{"compound": "orthorhombic Fr4CuBr3", "space_group": "Cmmm", "method": "PET-MAD-S 1.6 (machine-learned potential)", "lowest optical phonon at the zone centre (negative if imaginary) [cm⁻¹]": 16.93}
{"compound": "monoclinic Cr2TiTaN4", "space_group": "Cm", "method": "PET-OMat-S (machine-learned potential)", "lowest optical phonon at the zone centre (negative if imaginary) [cm⁻¹]": 78.40}
{"compound": "KAg3ZrSe4", "space_group": "P-43m", "method": "AM05", "lowest optical phonon at the zone centre (negative if imaginary) [cm⁻¹]": 42.02}
{"compound": "hexagonal RbTaSe2", "space_group": "P-6m2", "method": "r2SCAN meta-GGA", "lowest optical phonon at the zone centre (negative if imaginary) [cm⁻¹]": 73.59, "mean lattice thermal conductivity at 300 K [W/(m K)]": 6.290, "lattice thermal conductivity across the c axis at 300 K [W/(m K)]": 7.570, "lattice thermal conductivity along the c axis at 300 K [W/(m K)]": 3.731, "mean lattice thermal conductivity at 300 K with a single isotope of each element [W/(m K)]": 6.427}
{"compound": "Si2CGe", "space_group": "R3m", "method": "r2SCAN meta-GGA", "lowest optical phonon at the zone centre (negative if imaginary) [cm⁻¹]": 75.41}
{"compound": "Al2Te5", "space_group": "Cmc21", "system": "-1% biaxial strain in the (001) plane", "method": "r2SCAN+D3(BJ)", "lowest optical phonon at the zone centre (negative if imaginary) [cm⁻¹]": 17.89}
{"compound": "L12 Pd3Sn", "space_group": "Pm-3m", "system": "+3.6% biaxial strain in the (001) plane, other dimensions held", "method": "AM05", "lowest optical phonon at the zone centre (negative if imaginary) [cm⁻¹]": 83.76}
{"compound": "monoclinic BaAl2O4", "space_group": "C2", "system": "-1.2% uniaxial strain along [001]", "method": "r2SCAN meta-GGA", "remark": "doubtful", "lowest optical phonon at the zone centre (negative if imaginary) [cm⁻¹]": 48.19, "mean electronic relative permittivity": 2.860, "long-wavelength refractive index (mean over directions)": 1.691, "experiment": "unstrained BaAl2O4 (P63): refractive index 1.683 (at 589 nm)"}